We ran r2SCAN+rVV10 on CsNaPuCl<sub>6</sub> [P-31c] and found that its sizes of spin moments (with spin-orbit coupling, Pu) is 3.66 μB and its net spin moment (with spin-orbit coupling) is 3.84 μB per formula unit.